Computed values

We ran DFT-r2SCAN on LaNiRu (Imma, orthorhombic) and found that its magnetization is 0.034 T and its spin polarization at the Fermi level is -13 %. When Ge substituting for P (site 1 of 2) in MgSb2P2O10 (P1) (1 in 6) is calculated with DFT-HSE06 (remark: doubtful), the largest local magnetic moment (spin contribution) is 0.189 μB. When La4ScPd15 (P4/mmm) is calculated with DFT-r2SCAN, the electronic DOS at the Fermi energy is 0.25 per eV per atom. We ran PBE0-1/3 on Cu2SiS3 (Cmc21, orthorhombic) (ε_biax = -3% in the (001) plane, all other strains zero) and found that its softest optical mode frequency at q = 0 (negative if unstable) is 66.73 cm^-1. When TlPbGaF6 (P3, trigonal) is calculated with DFT-HSE06 (remark: doubtful: it relaxed to a cell whose proportions differ from the given one's by over 8%), the softest optical mode frequency at q = 0 (negative if unstable) is 45.38 cm^-1. When open-framework Si (Si24) (Cmcm, orthorhombic) (calculated at 300 K) is calculated with DFT-r2SCAN, the 50% thermal conductivity accumulation frequency at 100 nm grain size is 148 cm^-1 and the 90% thermal conductivity accumulation frequency at 100 nm grain size is 275 cm^-1. When conduction electrons in Rb2PdC2 (P-3m1, trigonal) is calculated with HSE06 + SOC, the thermopower at 900 K for a doping level of 1e+18 cm⁻³ is -657 uV/K, the thermopower at 900 K for a doping level of 1e+19 cm⁻³ is -459 uV/K, the thermopower at 900 K for a doping level of 1e+20 cm⁻³ is -265 uV/K and the thermopower at 900 K for a doping level of 1e+21 cm⁻³ is -96 uV/K. We ran HSE06 + SOC on conduction electrons in Bi2Ge2Se5 (P-3m1, trigonal) and found that its thermopower at 600 K for a doping level of 1e+18 cm⁻³ is -239 uV/K, its thermopower at 600 K for a doping level of 1e+19 cm⁻³ is -248 uV/K and its thermopower at 600 K for a doping level of 1e+20 cm⁻³ is -115 uV/K. We ran r²SCAN+rVV10 with HSE06 band edges on SrGd2O4 (100) (Pnma) deposited on V2O5 (001) (P21/m) (remark: 4f levels left out) and found that its valence-band edge of SrGd2O4 above that of V2O5 is 1.67 eV and its conduction-band edge of SrGd2O4 above that of V2O5 is 3.92 eV. When ordered Ge0.75Si0.25 (P-4m2, tetragonal) (at p = 4 GPa) is calculated with DFT-PBEsol (remark: without LO-TO splitting), the ω_max(Γ) is 415 cm^-1. We ran DFT-r2SCAN on Ca2Cu7Al3 (P2/m) and found that its elastic stiffness constant C44 is 46.0 GPa, its elastic stiffness constant C55 is 41.8 GPa, its elastic stiffness constant C66 is 58.0 GPa, its elastic stiffness constant C15 is -2.6 GPa, its elastic stiffness constant C25 is 4.6 GPa and its elastic stiffness constant C35 is -4.2 GPa. When LuAl3C3 (P63/mmc, hexagonal) is calculated with r²SCAN + SOC (remark: The undoped crystal's own electrons and holes change the coefficient by 10 μV/K or more up to 10¹⁹ per cm³ at 600 K and up to 10²⁰ at 900 K, and the second set's often at heavier doping and lower temperature too. Those values, of which some even have their sign reversed, hang on the gap, and on giving electrons and holes the same relaxation time. r2SCAN usually makes a gap too narrow. HSE06 gives these bands a gap of 0.70 eV), the undoped thermopower at 300 K with ∇T along a is -442 uV/K, the undoped thermopower at 600 K with ∇T along a is -303 uV/K, the undoped thermopower at 900 K with ∇T along a is -241 uV/K, the undoped thermopower at 300 K with ∇T along c is 366 uV/K, the undoped thermopower at 600 K with ∇T along c is 222 uV/K and the undoped thermopower at 900 K with ∇T along c is 157 uV/K. We ran DFT-r2SCAN on SrTiSi3O9 (P-6c2, hexagonal) (calculated at 300 K) and found that its lattice thermal conductivity κL in the a direction is 2.5 W/(m K), its lattice thermal conductivity κl in the b direction is 2.5 W/(m K) and its lattice thermal conductivity κl in the c direction is 4.0 W/(m K). We ran DFT-r2SCAN on the Zr/ZnTe (110) contact and found that its specific interface energy γi is -0.15 J m⁻². We ran DFT-HSE06 on ZnBeSe2 (I-42d, tetragonal) and found that its computed smallest valence-to-conduction band separation at the same k-point is 3.61 eV. We ran r²SCAN+rVV10 on lead zinc lanthanum tellurium oxide glass (Pb/(Pb+Zn+La+Te) = 0.29, Zn/(Pb+Zn+La+Te) = 0.17, La/(Pb+Zn+La+Te) = 0.1) (remark: a learned potential made the glass; this method failed its lab check; its conductivities tend to be low) and found that its Allen-Feldman thermal conductivity at 600 K is 0.455 W/(m K). When Nb14WAl (P4/mmm, tetragonal) is calculated with DFT-r2SCAN, the 4d-projected electron count per Nb site in the occupied bands is 4.2, the normalized first moment of the occupied Nb 4d projected density of states about EF is -1.77 eV, the 5d-projected electron count per W site in the occupied bands is 4.9, the normalized first moment of the occupied W 5d projected density of states about EF is -2.03 eV, the 3p-projected electron count per Al site in the occupied bands is 2.3 and the normalized first moment of the occupied Al 3p projected density of states about EF is -2.59 eV. We ran r²SCAN+rVV10 on Fm-3m AgBr(100) on Pm-3m BaSnO3(100) and found that its interface separation energy is 1.07 J m⁻², its d_min (film–substrate) is 2.70 Å and its interface dipole potential step ΔV is 0.893 eV. We ran DFT-r2SCAN on Sr2Ag4In3Ga (P-4m2) and found that its Vzz at the Sr nucleus is 1.76 ×10²¹ V/m², its asymmetry parameter of the electric field gradient at Sr is 0.17, its Sr NQCC (absolute value) is 13.0 MHz, its position of the highest-frequency peak in the strontium NQR spectrum is 2.16 MHz, its Vzz at the Ga nucleus is -3.38 ×10²¹ V/m² and its asymmetry parameter of the electric field gradient at Ga is 0.00. We ran r²SCAN+D3(BJ) on ordered RbSbS0.5Te0.5Se (P1, triclinic) (remark: doubtful: it includes the strain energy of another functional's geometry) and found that its formation energy referenced to the P1 phases of Rb2Sb2SSe3 and Rb2Sb2STe3 is 6.676 meV/atom. We ran r²SCAN+U on FrZnVP6O18 (P1, triclinic) and found that its convex hull distance ΔE_hull is 0.0 meV/atom, its mass per unit volume is 3.34 g/cm³ and its SOC-corrected formation energy is -2.435 eV per atom. When Au2AgSb (Pmmm, orthorhombic) is calculated with DFT-r2SCAN (remark: metallic, and in good metals electrons carry most of the heat), the B/G is 4.06, the speed of sound (longitudinal) is 3.21 km/s, the shear sound velocity is 1.38 km/s, the mean sound velocity vm is 1.56 km/s, the Debye characteristic temperature is 170 K and the amorphous limit of the lattice thermal conductivity is 0.44 W/(m K). When Ba4PoSe3 (Pmmm) is calculated with r²SCAN+rVV10, the mean atomic volume is 38.5 A^3/atom. We ran r²SCAN+rVV10 on Al4SnSe7 (Pmn21, orthorhombic) and found that its Vzz at the Sn nucleus is -13.4 ×10²¹ V/m² and its asymmetry parameter of the electric field gradient at Sn is 0.63.